Simulation summary

PBEsol+DMFT gives NbPtS₄ (niobium platinum sulfide) [P2/m] an electronic heat capacity coefficient γ of 12.426 mJ/(mol K²). PBEsol+DMFT gives Ta3Ru4Cu [Pmmm] an electronic heat capacity coefficient γ of 5.856 mJ/(mol K²). PBEsol+DMFT gives intermetallic Rh₅Pb [R32] an electronic heat capacity coefficient γ of 30.756 mJ/(mol K²). PBEsol+DMFT gives ordered TiMnIrGa₀.₅Al₀.₅ [P4̄m2] (lattice fixed to that of Ti₂Mn₂Co₂GaAl) an electronic heat capacity coefficient γ of 16.796 mJ/(mol K²).